Compound, Symmetry, Method, Result
Pnma NiSi(111) on R-3 Pd20Te7(10-11), -, r2SCAN+rVV10, W_sep 3.18 J/m^2; minimum atom–atom distance between film and substrate 2.30 angstrom; contact potential Vc -0.11 eV
CuCoHf, #63, r²SCAN, rigidity modulus 63.3 GPa; Young's modulus 170 GPa; Poisson's ratio (μ) 0.34; mass density 11.8 g/cm^3; hydrostatic bulk modulus 176 GPa; elastic anisotropy index Aᵁ 0.49
In2Ni4Sr, #140, r²SCAN, NN Ni–Ni separation 2.39 angstrom; Ni–In nearest-neighbor distance 2.60 angstrom; Sr–Ni nearest-neighbor distance 3.26 angstrom
Rh3Fe2Mg, #123, r²SCAN, unscreened Drude plasma frequency ħω_p 4.55 eV; smallest principal Drude plasma energy ħω_p 3.66 eV; solar absorptance of an opaque sample 42 %; light transmittance τv of a 10 nm layer 13 %; spectral width of the hyperbolic regime 0.00 eV; average interband ε₂ between 800 and 2500 nm 23
CaPd2Sb2, P4/nmm, HSE, calculated band-gap energy 0.0 eV
Zn3Zr2Ti, #123, HISS, wavenumber of the lowest-lying optical phonon at the Brillouin zone centre (negative if imaginary) 107.0 cm-1
Bi2InPd7Sb2, #12, r²SCAN, ε1 at 633 nm -14; imaginary part of the dielectric constant at a wavelength of 633 nm 21
Y2O6Se, #142, r²SCAN, phonon free energy Fph(50 K) 70 meV per atom; phonon free energy Fph(100 K) 69 meV per atom; phonon free energy Fph(200 K) 61 meV per atom; phonon free energy Fph(298 K) 45 meV per atom; phonon free energy Fph(600 K) -39 meV per atom; phonon free energy Fph(1000 K) -204 meV per atom
C9H10N4S2, #2, r2SCAN+rVV10, electron m* at 5° relative to [10−1] 1.9 m₀; me* at 12° from the (010) plane normal 5.2 m₀; electron m* at 23° relative to [101] 6.5 m₀
MgAl2(AsO4)2(OH)2·8H2O, #2, r2SCAN shifted to the HSE06 gap, refractive index extrapolated to infinite wavelength 1.56; optical dielectric constant 2.44; index of refraction n for 589 nm light 1.57; optical birefringence (λ → ∞) 0.019; birefringence Δn at 589 nm 0.020; Abbe coefficient 72
K2B4O7 (dipotassium tetraborate), #2, r²SCAN, B/G ratio 1.92; speed of sound (longitudinal) 5.68 km/s; transverse speed of sound 3.15 km/s; mean sound speed 3.51 km/s; Debye temp. 457 K; minimum lattice contribution to the thermal conductivity 1.3 W/m·K
KCuP2Se5, P21/c, r2SCAN+rVV10, atomic volume 25 A^3/atom